{"formula": "trigonal Hf2 N2 Se1", "sg": "P-3m1", "xc": "HSE06", "calculated least direct gap [eV]": 2.83}
{"formula": "trigonal Ge2 Li1 Lu1 O6", "sg": "P312", "xc": "HSE06", "calculated least direct gap [eV]": 6.37}
{"formula": "BaAg2ZrS4", "sg": "I222", "xc": "HSE06", "calculated least direct gap [eV]": 2.04, "density [g/cm³]": 4.63}
{"formula": "trigonal As1 Ba2 Cs1 H2", "sg": "P-3m1", "xc": "HSE06", "calculated least direct gap [eV]": 1.85}
{"formula": "rhombohedral Cs1 H3 Hf2 O6", "sg": "R3", "xc": "HSE06", "calculated least direct gap [eV]": 5.56, "calculated band gap with spin-orbit coupling [eV]": 5.06}
{"formula": "CaZnTi2O6", "sg": "P42mc", "xc": "HSE06", "calculated least direct gap [eV]": 3.62}
{"formula": "RbOH·2H2O", "sg": "P4mm", "xc": "r²SCAN", "calculated least direct gap [eV]": 5.39}
{"formula": "orthorhombic As1 Bi1 K2 Sn2", "sg": "Pmn2_1", "xc": "HSE06", "calculated least direct gap [eV]": 0.56, "density [g/cm³]": 4.71}
{"formula": "trigonal La2 O2 Se1", "sg": "P-3m1", "xc": "HSE06", "calculated least direct gap [eV]": 3.65}
{"formula": "rhombohedral Bi1 Se3 Y1", "sg": "R3m", "xc": "HSE06", "calculated least direct gap [eV]": 1.57}
{"formula": "rhombohedral Ca3 H4 O5", "sg": "R-3m", "xc": "HSE06", "calculated least direct gap [eV]": 5.73}
{"formula": "ZrNF", "sg": "P-421m", "xc": "HSE06+D3", "calculated least direct gap [eV]": 3.76, "density [g/cm³]": 5.65, "energy above competing phases [meV/atom]": 39}
{"formula": "trigonal C2 Cs1 Pt1 Rb1", "sg": "P-3m1", "xc": "HSE06", "calculated least direct gap [eV]": 1.87}
{"formula": "InGaO3 II", "xc": "HSE06", "calculated least direct gap [eV]": 3.54, "density [g/cm³]": 6.73, "energy above competing phases [meV/atom]": 0, "experimental value": "InGaO3 (β-Ga2O3 type, C2/m): band gap = 3.3 eV (approximate)"}
{"formula": "cubic BaCl2", "xc": "r2SCAN0", "calculated least direct gap [eV]": 7.91, "density [g/cm³]": 3.51, "energy above competing phases [meV/atom]": -2972, "experimental value": "BaCl2 (Pnma): density = 3.9 g/cm³ (given as relative density)"}
{"formula": "KNaZnO2", "sg": "C2/c", "xc": "HSE06", "calculated least direct gap [eV]": 3.45}